First-principles data

| formula | space group | functional | remark | result |
|---|---|---|---|---|
| tetragonal Cu₄SiP₈ | #88 | r2SCAN + SOC | The undoped crystal's own electrons and holes change the coefficient by 10 μV/K or more up to 10¹⁸ per cm³ at 900 K, and the second set's often at heavier doping and lower temperature too. Those values hang on the gap, and on giving electrons and holes the same relaxation time. r2SCAN usually makes a gap too narrow. HSE06 gives these bands a gap of 1.91 eV | undoped Seebeck coefficient (900 K) -118 μV/K |
| orthorhombic Sr₃Rh₈B₆ | #69 | r2SCAN + SOC | The undoped crystal's own electrons and holes change the coefficient by 10 μV/K or more up to 10²¹ per cm³ at 300 K, up to 10²¹ at 600 K and up to 10²¹ at 900 K, and the second set's often at heavier doping and lower temperature too. Those values, of which some even have their sign reversed, hang on the overlap, and on giving electrons and holes the same relaxation time. r2SCAN can close a real gap. HSE06 gives these bands no gap | undoped Seebeck coefficient (c, 300 K) 5 μV/K; undoped Seebeck coefficient (c, 600 K) 12 μV/K; undoped Seebeck coefficient (c, 900 K) 17 μV/K |
| CuN3 | I41/amd | r2SCAN + SOC | The undoped crystal's own electrons and holes change the coefficient by 10 μV/K or more up to 10¹⁸ per cm³ at 900 K, and the second set's often at heavier doping and lower temperature too. Those values hang on the gap, and on giving electrons and holes the same relaxation time. r2SCAN usually makes a gap too narrow. HSE06 gives these bands a gap of 2.03 eV | undoped Seebeck coefficient (a, 600 K) 77 μV/K; undoped Seebeck coefficient (a, 900 K) 61 μV/K; undoped Seebeck coefficient (c, 600 K) -145 μV/K; undoped Seebeck coefficient (c, 900 K) -81 μV/K |
| orthorhombic SrYCuTe₂Se | #63 | HSE06 + SOC | - | undoped Seebeck coefficient (600 K) -89 μV/K; undoped Seebeck coefficient (900 K) -82 μV/K |
| orthorhombic SrAu₂P₄ | #70 | r2SCAN + SOC | The undoped crystal's own electrons and holes change the coefficient by 10 μV/K or more up to 10¹⁸ per cm³ at 300 K, up to 10¹⁹ at 600 K and up to 10²⁰ at 900 K, and the second set's often at heavier doping and lower temperature too. Those values hang on the gap, and on giving electrons and holes the same relaxation time. r2SCAN usually makes a gap too narrow. HSE06 gives these bands a gap of 0.45 eV | undoped Seebeck coefficient (c, 300 K) -510 μV/K; undoped Seebeck coefficient (c, 600 K) -382 μV/K; undoped Seebeck coefficient (c, 900 K) -330 μV/K |
| 2H-indium arsenide | - | HSE06 + SOC | - | undoped Seebeck coefficient (300 K) -536 μV/K; undoped Seebeck coefficient (600 K) -273 μV/K; undoped Seebeck coefficient (900 K) -189 μV/K |
| orthorhombic Na₂PdSe₂ | #36 | HSE06 + SOC | - | undoped Seebeck coefficient (a, 900 K) -721 μV/K; undoped Seebeck coefficient (b, 900 K) 439 μV/K |
| trigonal WMo₂Te₆ | #156 | HSE06 + SOC | - | undoped Seebeck coefficient (600 K) 65 μV/K |
| triclinic PdSi₃P₂ | #1 | HSE06 + SOC | - | undoped Seebeck coefficient (best conducting, 300 K) -224 μV/K; undoped Seebeck coefficient (best conducting, 600 K) -188 μV/K; undoped Seebeck coefficient (best conducting, 900 K) -178 μV/K; undoped Seebeck coefficient (second, 300 K) -80 μV/K; undoped Seebeck coefficient (second, 600 K) 49 μV/K |
| BaSrAg2S2F2 | P4mm | r2SCAN + SOC | - | undoped Seebeck coefficient (a, 900 K) -390 μV/K; undoped Seebeck coefficient (c, 900 K) -1029 μV/K |
| tetragonal Sr₂CaBN₃ | #123 | r2SCAN + SOC | - | undoped Seebeck coefficient (900 K) -298 μV/K |
| 2H-silver indium oxide | #194 | HSE06 + SOC | - | undoped Seebeck coefficient (a, 900 K) -470 μV/K; undoped Seebeck coefficient (c, 900 K) -700 μV/K |
| orthorhombic MgHg₂S₃ | #44 | r2SCAN + SOC | The undoped crystal's own electrons and holes change the coefficient by 10 μV/K or more up to 10¹⁸ per cm³ at 900 K, and the second set's often at heavier doping and lower temperature too. Those values hang on the gap, and on giving electrons and holes the same relaxation time. r2SCAN usually makes a gap too narrow. HSE06 gives these bands a gap of 1.53 eV | undoped Seebeck coefficient (a, 600 K) -384 μV/K; undoped Seebeck coefficient (a, 900 K) -264 μV/K; undoped Seebeck coefficient (b, 600 K) -740 μV/K; undoped Seebeck coefficient (b, 900 K) -466 μV/K; undoped Seebeck coefficient (c, 600 K) -604 μV/K; undoped Seebeck coefficient (c, 900 K) -386 μV/K |
| monoclinic Hg₂As₃Br | #15 | HSE06 + SOC | - | undoped Seebeck coefficient (best conducting, 900 K) -375 μV/K; undoped Seebeck coefficient (second, 900 K) -434 μV/K; undoped Seebeck coefficient (third, 900 K) -132 μV/K |
| monoclinic LaY₂In₃Te₆ | #12 | r2SCAN + SOC | The undoped crystal's own electrons and holes change the coefficient by 10 μV/K or more up to 10¹⁸ per cm³ at 300 K, up to 10¹⁹ at 600 K and up to 10¹⁹ at 900 K, and the second set's often at heavier doping and lower temperature too. Those values hang on the gap, and on giving electrons and holes the same relaxation time. r2SCAN usually makes a gap too narrow. HSE06 gives these bands a gap of 0.28 eV | undoped Seebeck coefficient (300 K) 121 μV/K; undoped Seebeck coefficient (600 K) 62 μV/K; undoped Seebeck coefficient (900 K) 51 μV/K |
| orthorhombic molybdenum diphosphide | #36 | HSE06 + SOC | - | undoped Seebeck coefficient (a, 300 K) 7 μV/K; undoped Seebeck coefficient (a, 600 K) 8 μV/K; undoped Seebeck coefficient (a, 900 K) 7 μV/K; undoped Seebeck coefficient (b, 300 K) -18 μV/K; undoped Seebeck coefficient (b, 600 K) -33 μV/K; undoped Seebeck coefficient (b, 900 K) -44 μV/K |
| tetragonal Zr₃Ni₄Bi₂Sb₂ | #121 | r2SCAN + SOC | The undoped crystal's own electrons and holes change the coefficient by 10 μV/K or more up to 10¹⁸ per cm³ at 600 K and up to 10¹⁹ at 900 K, and the second set's often at heavier doping and lower temperature too. Those values, of which some even have their sign reversed, hang on the gap, and on giving electrons and holes the same relaxation time. HSE06 gives these bands a gap of 0.59 eV | undoped Seebeck coefficient (300 K) 116 μV/K; undoped Seebeck coefficient (600 K) -6 μV/K; undoped Seebeck coefficient (900 K) -83 μV/K |
| cubic cadmium oxide | #216 | HSE06 + SOC | - | undoped Seebeck coefficient (600 K) -629 μV/K; undoped Seebeck coefficient (900 K) -397 μV/K |
| In4GeSb2Te | I-42m | r2SCAN + SOC | The undoped crystal's own electrons and holes change the coefficient by 10 μV/K or more up to 10¹⁹ per cm³ at 300 K, up to 10¹⁹ at 600 K and up to 10¹⁹ at 900 K, and the second set's often at heavier doping and lower temperature too. Those values, of which some even have their sign reversed, hang on the gap, and on giving electrons and holes the same relaxation time. r2SCAN usually makes a gap too narrow. HSE06 gives these bands a gap of 0.22 eV | undoped Seebeck coefficient (300 K) -76 μV/K; undoped Seebeck coefficient (600 K) -69 μV/K; undoped Seebeck coefficient (900 K) -71 μV/K |
| Ru2HfSi | Fm-3m | r2SCAN + SOC | The undoped crystal's own electrons and holes change the coefficient by 10 μV/K or more up to 10¹⁹ per cm³ at 600 K and up to 10¹⁹ at 900 K, and the second set's often at heavier doping and lower temperature too. Those values hang on the gap, and on giving electrons and holes the same relaxation time. HSE06 gives these bands a gap of 0.80 eV | undoped Seebeck coefficient (300 K) 261 μV/K; undoped Seebeck coefficient (600 K) 136 μV/K; undoped Seebeck coefficient (900 K) 106 μV/K |
| Ba2ZrSe2S2 | I4/mmm | HSE06 + SOC | - | undoped Seebeck coefficient (a, 600 K) -742 μV/K; undoped Seebeck coefficient (a, 900 K) -522 μV/K; undoped Seebeck coefficient (c, 600 K) 1137 μV/K; undoped Seebeck coefficient (c, 900 K) 857 μV/K |
| NaGe3P3 | Pmc21 | HSE06 + SOC | - | undoped Seebeck coefficient (900 K) -433 μV/K |
| hexagonal ScAuGe | #186 | HSE06 + SOC | - | undoped Seebeck coefficient (300 K) -11 μV/K; undoped Seebeck coefficient (600 K) -1 μV/K; undoped Seebeck coefficient (900 K) 10 μV/K |
| D024 HfPd₃ | - | r2SCAN + SOC | The undoped crystal's own electrons and holes change the coefficient by 10 μV/K or more up to 10²¹ per cm³ at 300 K, up to 10²¹ at 600 K and up to 10²¹ at 900 K, and the second set's often at heavier doping and lower temperature too. Those values hang on the overlap, and on giving electrons and holes the same relaxation time. HSE06 gives these bands no gap | undoped Seebeck coefficient (300 K) 2 μV/K; undoped Seebeck coefficient (600 K) 4 μV/K; undoped Seebeck coefficient (900 K) 7 μV/K |
| tetragonal BaMg₂Pb₂ | #129 | r2SCAN + SOC | The undoped crystal's own electrons and holes change the coefficient by 10 μV/K or more up to 10²¹ per cm³ at 300 K, up to 10²¹ at 600 K and up to 10²¹ at 900 K, and the second set's often at heavier doping and lower temperature too. Those values, of which some even have their sign reversed, hang on the overlap, and on giving electrons and holes the same relaxation time. r2SCAN can close a real gap. HSE06 gives these bands no gap | undoped Seebeck coefficient (300 K) -20 μV/K; undoped Seebeck coefficient (600 K) -36 μV/K; undoped Seebeck coefficient (900 K) -43 μV/K |
| orthorhombic CuScZrSe₄ | #74 | HSE06 + SOC | - | undoped Seebeck coefficient (c, 300 K) -97 μV/K; undoped Seebeck coefficient (c, 600 K) -1 μV/K; undoped Seebeck coefficient (c, 900 K) 45 μV/K |
| tetragonal Cu₂BeSnS₄ | #121 | HSE06 + SOC | - | undoped Seebeck coefficient (600 K) -429 μV/K; undoped Seebeck coefficient (900 K) -279 μV/K |
| Ca4In2N | I41/amd | r2SCAN + SOC | The undoped crystal's own electrons and holes change the coefficient by 10 μV/K or more up to 10²⁰ per cm³ at 300 K, up to 10²¹ at 600 K and up to 10²¹ at 900 K, and the second set's often at heavier doping and lower temperature too. Those values hang on the overlap, and on giving electrons and holes the same relaxation time. r2SCAN can close a real gap. HSE06 gives these bands no gap | undoped Seebeck coefficient (300 K) 12 μV/K; undoped Seebeck coefficient (600 K) 22 μV/K; undoped Seebeck coefficient (900 K) 30 μV/K |
| tetragonal SrSnTe₂ | #123 | HSE06 + SOC | - | undoped Seebeck coefficient (300 K) 121 μV/K; undoped Seebeck coefficient (600 K) 78 μV/K; undoped Seebeck coefficient (900 K) 51 μV/K |
| TlC3H2S | P-1 | r2SCAN + SOC | - | undoped Seebeck coefficient (best conducting, 900 K) -1009 μV/K; undoped Seebeck coefficient (second, 900 K) 611 μV/K; undoped Seebeck coefficient (third, 900 K) -316 μV/K |
| In3GaN4 | Cm | r2SCAN + SOC | The undoped crystal's own electrons and holes change the coefficient by 10 μV/K or more up to 10¹⁹ per cm³ at 600 K and up to 10²⁰ at 900 K, and the second set's often at heavier doping and lower temperature too. Those values, of which some even have their sign reversed, hang on the gap, and on giving electrons and holes the same relaxation time. r2SCAN usually makes a gap too narrow. HSE06 gives these bands a gap of 1.02 eV | undoped Seebeck coefficient (third, 300 K) -495 μV/K; undoped Seebeck coefficient (third, 600 K) -234 μV/K; undoped Seebeck coefficient (third, 900 K) -158 μV/K |
| Ca3AsN | Pnma | HSE06 + SOC | - | undoped Seebeck coefficient (b, 900 K) -234 μV/K |